Simulation summary

[PBEsol+DMFT] Bi2Ni (C2/m, no. 12): Sommerfeld coefficient γ = 3.801 mJ/(mol K²)